Compound	Symmetry	Theory	Result
La-Co-Zn compound LaCoZn₂	Cmcm	DFT (r2SCAN)	Vzz at the La nucleus 6.96 ×10²¹ V/m²; ηQ(La) 0.55; magnitude of the La quadrupole coupling constant 34.7 MHz; La NQR frequency ν_NQR (highest line) 7.19 MHz; Vzz at the Co nucleus -4.31 ×10²¹ V/m²; ηQ(Co) 0.39
Li₃LaSb₂ (lithium lanthanum antimonide)	P3̄m1	DFT (r2SCAN)	Vzz at the La nucleus -1.42 ×10²¹ V/m²; ηQ(La) 0.00; magnitude of the La quadrupole coupling constant 7.09 MHz; La NQR frequency ν_NQR (highest line) 1.52 MHz; Vzz at the Sb nucleus 1.30 ×10²¹ V/m²; ηQ(Sb) 0.00
Li₂SrNbF₈ (lithium strontium niobium fluoride)	I4̄	DFT (r2SCAN)	Vzz at the Sr nucleus -4.99 ×10²¹ V/m²; ηQ(Sr) 0.00; magnitude of the Sr quadrupole coupling constant 36.8 MHz; Sr NQR frequency ν_NQR (highest line) 6.13 MHz; Vzz at the Nb nucleus 15.0 ×10²¹ V/m²; ηQ(Nb) 0.00
KRhNpSe₃ (potassium rhodium neptunium selenide)	P2₁/m	r2SCAN+rVV10	Vzz at the K nucleus -0.95 ×10²¹ V/m²; ηQ(K) 0.71; magnitude of the K quadrupole coupling constant 1.38 MHz; K NQR frequency ν_NQR (highest line) 0.745 MHz; Vzz at the Rh nucleus 6.28 ×10²¹ V/m²; ηQ(Rh) 0.92
TaVO₄ (tantalum vanadium oxide)	Cmmm	r2SCAN+U	Vzz at the Ta nucleus 22.6 ×10²¹ V/m²; ηQ(Ta) 0.95; magnitude of the Ta quadrupole coupling constant 1736 MHz; Ta NQR frequency ν_NQR (highest line) 336 MHz; Vzz at the V nucleus 8.31 ×10²¹ V/m²; ηQ(V) 0.25
scheelite-type PbWO₄	I4₁/a	DFT (r2SCAN)	Vzz at the Pb nucleus -3.77 ×10²¹ V/m²; ηQ(Pb) 0.00; Vzz at the W nucleus 11.5 ×10²¹ V/m²; ηQ(W) 0.00; Vzz at the O nucleus 2.25 ×10²¹ V/m²; ηQ(O) 0.98
BaIr2Sn4	Pnma	DFT (r2SCAN)	Vzz at the Ba nucleus 6.14 ×10²¹ V/m²; ηQ(Ba) 0.48; magnitude of the Ba quadrupole coupling constant 35.0 MHz; Ba NQR frequency ν_NQR (highest line) 18.2 MHz
Ti₃Nb₃GeSi₂	P6̄2m	DFT (r2SCAN)	Vzz at the Ti nucleus -1.70 ×10²¹ V/m²; ηQ(Ti) 0.03; magnitude of the Ti quadrupole coupling constant 10.2 MHz; Ti NQR frequency ν_NQR (highest line) 2.18 MHz; Vzz at the Nb nucleus 2.98 ×10²¹ V/m²; ηQ(Nb) 0.44